r2SCAN+rVV10 predicts that NaCu3S3 in No. 194 has a magnetic moment per formula unit of 0.00 μB.
DFT-r2SCAN predicts that CaV4Ag3O12 in Im-3 (remark: another spin order may be lower) has a net magnetic moment of 1.0 μB/formula unit.
DFT-HSE06 gives InHfF7 in Amm2 a total magnetic moment per formula unit of 0.00 μB.
DFT-HSE06 gives VRuCoGa in F-43m (remark: other calculations of this phase find no net moment) a magnetic moment per formula unit of 1.0 μB.
DFT-PBE predicts that Hf3NbFe8 in No. 156 has a magnetic moment of 11.64 μB per formula unit.
r2SCAN+rVV10 gives Sn5Se7 in No. 12 a net moment per formula unit of 0.00 μB.
DFT-r2SCAN predicts that V3GaH2 in No. 40 has a total spin moment per formula unit of 0.00 μB.
r2SCAN+rVV10 gives CaFeC in P4/nmm (remark: the magnetic order is undecided) a net magnetic moment of 0.00 μB per formula unit.